## orthorhombic Zr6Ru5Pd (Immm)
PBEsol+DMFT results
electronic heat capacity coefficient γ: 21.58 mJ/(mol K²)

## monoclinic PdNi2Sn4 (C2/m), (001) surface, d_slab = 5.1 Å
PBEsol+DMFT results
electronic heat capacity coefficient γ: 12.817 mJ/(mol K²)

## a-ZrCaHfCu (atomic ratio Zr:Ca:Hf:Cu = 41:27:23:9)
r2SCAN results
remark: a learned potential made the glass; the alloy has partly unmixed
vibrational entropy at 300 K: 5.02 k_B per atom
zero-point energy: 22.6 meV/atom

## Sr2CoTeO6 (P21/c)
r²SCAN+U results
vibrational entropy (50 K): 16 J/(mol K)
vibrational entropy (100 K): 60 J/(mol K)
vibrational entropy (200 K): 150 J/(mol K)
vibrational entropy (298 K): 224 J/(mol K)
vibrational entropy (600 K): 377 J/(mol K)
vibrational entropy (1000 K): 499 J/(mol K)

## trigonal WNbC (P-3m1)
PBEsol+DMFT results
electronic heat capacity coefficient γ: 2.910 mJ/(mol K²)

## orthorhombic NiRhPd (Pmm2)
r2SCAN results
energy above hull: 62 meV/atom
cohesive energy: 4.68 eV/atom
states at Fermi level: 1.16 per eV per atom
unenhanced Sommerfeld coefficient: 8.22 mJ/(mol K²)
density: 11.15 g/cm³

## tetragonal CuHg2GaSe4 (I-42m)
r²SCAN+rVV10 results
vibrational entropy (50 K): 74.4 J/(mol K)
vibrational entropy (100 K): 155.2 J/(mol K)
vibrational entropy (200 K): 271.2 J/(mol K)
vibrational entropy (298 K): 346.4 J/(mol K)
vibrational entropy (600 K): 482.4 J/(mol K)
vibrational entropy (1000 K): 584.0 J/(mol K)

## monoclinic Mg3Ag4Al2 (C2/m)
r2SCAN results
energy above hull: 62 meV/atom
cohesive energy: 2.75 eV/atom
states at Fermi level: 0.25 per eV per atom
unenhanced Sommerfeld coefficient: 5.31 mJ/(mol K²)
density: 5.76 g/cm³

## Mg4PdSb (C2/c)
r2SCAN results
energy above hull: 95 meV/atom
cohesive energy: 2.64 eV/atom
states at Fermi level: 0.27 per eV per atom
unenhanced Sommerfeld coefficient: 3.78 mJ/(mol K²)
density: 4.02 g/cm³
formation energy with spin-orbit coupling: -0.392 eV/atom

## cubic CaYB12 (Fm-3m)
r2SCAN results
energy above hull: 1 meV/atom
cohesive energy: 6.23 eV/atom
states at Fermi level: 0.07 per eV per atom
unenhanced Sommerfeld coefficient: 2.2 mJ/(mol K²)
density: 3.10 g/cm³

## monoclinic Ti4Pd3Au2 (C2/m)
r2SCAN results
energy above hull: 49 meV/atom
cohesive energy: 4.73 eV/atom
states at Fermi level: 0.64 per eV per atom
unenhanced Sommerfeld coefficient: 13.59 mJ/(mol K²)
density: 10.48 g/cm³
formation energy with spin-orbit coupling: -0.544 eV/atom

## rock-salt TaC (Fm-3m)
r²SCAN, quasi-harmonic to first order, at constant pressure, with the electrons' part, if any results
heat capacity at constant pressure at 300 K by r2SCAN: 38.0 J/(mol K)
experimental value: heat capacity = 8.76 cal/(mol K) (298.15 K, low-temperature calorimetry)

## hexagonal PrRh3B2 (P6/mmm)
r2SCAN results
energy above hull: 18 meV/atom
states at Fermi level: 0.52 per eV per atom
unenhanced Sommerfeld coefficient: 7.38 mJ/(mol K²)
density: 9.64 g/cm³

## tetragonal Co2NiPd (P4/nmm)
PBEsol+DMFT results
electronic heat capacity coefficient γ: 93.36 mJ/(mol K²)

## CuZnRhO4 (Imma)
r2SCAN results
energy above hull: 30 meV/atom
cohesive energy: 4.23 eV/atom
states at Fermi level: 0.15 per eV per atom
unenhanced Sommerfeld coefficient: 2.52 mJ/(mol K²)
density: 6.63 g/cm³

## aravaipaite (Pb3AlF9·H2O) (P-1)
r2SCAN results
isochoric heat capacity (50 K): 94 J/(mol K)
isochoric heat capacity (100 K): 181 J/(mol K)
isochoric heat capacity (200 K): 275 J/(mol K)
isochoric heat capacity (298 K): 317 J/(mol K)
isochoric heat capacity (600 K): 360 J/(mol K)
isochoric heat capacity (1000 K): 376 J/(mol K)

## tetragonal ThOs2Si2 (I4/mmm)
r2SCAN results
energy above hull: 0.0 meV/atom
cohesive energy: 7.13 eV/atom
states at Fermi level: 0.49 per eV per atom
unenhanced Sommerfeld coefficient: 5.80 mJ/(mol K²)
density: 12.75 g/cm³
formation energy with spin-orbit coupling: -0.818 eV/atom

## cubic ZrRhPdAl (F-43m)
r2SCAN results
energy above hull: 56 meV/atom
cohesive energy: 5.60 eV/atom
states at Fermi level: 0.65 per eV per atom
unenhanced Sommerfeld coefficient: 6.12 mJ/(mol K²)
density: 8.44 g/cm³

## orthorhombic Ba2Au2Sn3 (Cmcm)
r2SCAN results
energy above hull: 101 meV/atom
cohesive energy: 3.59 eV/atom
states at Fermi level: 0.36 per eV per atom
unenhanced Sommerfeld coefficient: 6.02 mJ/(mol K²)
density: 8.20 g/cm³
formation energy with spin-orbit coupling: -0.631 eV/atom

## monoclinic Ca2SnO2S2 (C2/m)
r2SCAN results
isochoric heat capacity (50 K): 30.8 J/(mol K)
isochoric heat capacity (100 K): 78.4 J/(mol K)
isochoric heat capacity (200 K): 129.5 J/(mol K)
isochoric heat capacity (298 K): 149.8 J/(mol K)
isochoric heat capacity (600 K): 167.3 J/(mol K)
isochoric heat capacity (1000 K): 172.2 J/(mol K)

## orthorhombic Co3B (Pnma)
PBEsol+DMFT results
electronic heat capacity coefficient γ: 40.80 mJ/(mol K²)
experimental value: Sommerfeld coefficient = 21.148 mJ/(mol K²)

## tetragonal MoGa (I4_1/amd)
PBEsol+DMFT results
electronic heat capacity coefficient γ: 3.034 mJ/(mol K²)

## rhombohedral Zr4Ir2Co (R-3m)
PBEsol+DMFT results
electronic heat capacity coefficient γ: 23.611 mJ/(mol K²)

## cubic Ti4Pt4SnSi3 (P-43m)
PET-OMAD-S (machine-learned potential) results
mean linear thermal expansion coefficient at 300 K: 6.834 10⁻⁶/K
mean Grüneisen parameter at 300 K: 1.550
heat capacity at constant pressure at 300 K: 273.4 J/(mol K)
entropy at 298.15 K: 339.8 J/(mol K)

## orthorhombic CrMnB (Fddd)
r2SCAN results
energy above hull: 59 meV/atom
cohesive energy: 4.56 eV/atom
states at Fermi level: 0.77 per eV per atom
unenhanced Sommerfeld coefficient: 5.40 mJ/(mol K²)
density: 6.98 g/cm³

## ZrCo2P2, thin (100)-oriented layer, ≈7-Å-thick layer, indices in the ordered crystal's lattice basis
PBEsol+DMFT results
electronic heat capacity coefficient γ: 10.725 mJ/(mol K²)

## orthorhombic SiSe (Cmc2_1)
r²SCAN+rVV10 results
vibrational entropy (50 K): 9.0 J/(mol K)
vibrational entropy (100 K): 22.6 J/(mol K)
vibrational entropy (200 K): 44.0 J/(mol K)
vibrational entropy (298 K): 60.2 J/(mol K)
vibrational entropy (600 K): 92.2 J/(mol K)
vibrational entropy (1000 K): 117.0 J/(mol K)

## orthorhombic Hf2Ni2Sn (Cmmm)
PBEsol+DMFT results
electronic heat capacity coefficient γ: 7.060 mJ/(mol K²)

## monoclinic Hf(SeO3)2 (P2_1/c)
r2SCAN results
isochoric heat capacity (50 K): 42.3 J/(mol K)
isochoric heat capacity (100 K): 85.5 J/(mol K)
isochoric heat capacity (200 K): 139.5 J/(mol K)
isochoric heat capacity (298 K): 170.1 J/(mol K)
isochoric heat capacity (600 K): 205.2 J/(mol K)
isochoric heat capacity (1000 K): 216.9 J/(mol K)

## monoclinic ZrVS2Se2 (P2/m)
PBEsol+DMFT results
electronic heat capacity coefficient γ: 27.096 mJ/(mol K²)

## tetragonal Sr2ZrNbO6 (P4/mmm)
r2SCAN results
energy above hull: 47 meV/atom
cohesive energy: 6.57 eV/atom
states at Fermi level: 0.13 per eV per atom
unenhanced Sommerfeld coefficient: 3.2 mJ/(mol K²)
density: 5.50 g/cm³

## monoclinic La6Pt3Te (P2_1/m)
r2SCAN results
energy above hull: 49 meV/atom
cohesive energy: 5.41 eV/atom
states at Fermi level: 0.93 per eV per atom
unenhanced Sommerfeld coefficient: 22.0 mJ/(mol K²)
density: 8.02 g/cm³
formation energy with spin-orbit coupling: -1.112 eV/atom